TiSi₂O₆ (C2); PET-OMAD-S (machine-learned potential); volume of the conventional unit cell: 267.1 Å³; number of atoms in the cell: 18